C6H12Cl2HgN4Se3 in P-1 by rVV10 (remark: doubtful: it relaxed to a cell whose proportions differ from the given one's by over 8%) => volume of the unit cell 728.6 Å³, number of atoms in the cell 56